DFT results

We ran r²SCAN with HSE06 band edges on Sb on Sn's site in BiSnSbO6 in P-31c and found that its unpaired electrons (charge +1) is 0.00, its unpaired electrons (charge 0) is 1 and its unpaired electrons (charge -1) is 0.00.

We ran r²SCAN with HSE06 band edges on a W substitutional on Zr (W_Zr) in ZrO2 (zirconium oxide) in Pca21 (remark: further charges may be stable) and found that its unpaired electrons (charge +2) is 0.00, its unpaired electrons (charge +1) is 1, its unpaired electrons (charge 0) is 2, its unpaired electrons (charge -1) is 3 and its unpaired electrons (charge -3) is 1.

We ran r²SCAN with HSE06 band edges on interstitial H (H_i) in Li4WO5 (lithium tungsten oxide) in P-1 (remark: further charges may be stable) and found that its unpaired electrons (charge +1) is 0.00 and its unpaired electrons (charge 0) is 1.

We ran r²SCAN with HSE06 band edges on a Ga-site vacancy (V_Ga) in AgZnGaS3 (silver zinc gallium sulfide) in Cm and found that its unpaired electrons (charge +1) is 0.00, its unpaired electrons (charge 0) is 1, its unpaired electrons (charge -2) is 1 and its unpaired electrons (charge -3) is 0.00.

When Ca on Ti's site in Ca2Ti3O8 in C2/m (site 4h at 0 0.27 0.5) is calculated with r²SCAN with HSE06 band edges (remark: further charges may be stable), the unpaired electrons (charge -1) is 1 and the unpaired electrons (charge -2) is 0.00.

When a Ta substitutional on W (Ta_W) in I-WCu2S4 in I-42m is calculated with r²SCAN+rVV10 with HSE06 band edges (remark: further charges may be stable), the unpaired electrons (charge 0) is 1 and the unpaired electrons (charge -1) is 0.00.

When a F substitutional on O (F_O) in TiSn3O8 (titanium tin oxide) in Immm (Wyckoff site 8m, x = 0.24, y = 0, z = 0.19) is calculated with r²SCAN with HSE06 band edges (remark: further charges may be stable), the unpaired electrons (charge +1) is 0.00 and the unpaired electrons (charge 0) is 1.

When Te vacancy in AgInTeSe in I212121 is calculated with r²SCAN+rVV10 with HSE06 band edges, the unpaired electrons (charge +2) is 0.00, the unpaired electrons (charge 0) is 0.00, the unpaired electrons (charge -1) is 1 and the unpaired electrons (charge -2) is 0.00.